Calculations on a nanosheet of rhombohedral BN (1L) with DFT (LDA) yield a cleaving energy of 0.16 J/m2.